Calculated properties

## Pb2Zn2S3Te (space group No. 38)
DFT (r2SCAN) results
unit cell volume: 444.6 Å³
number of formula units Z: 2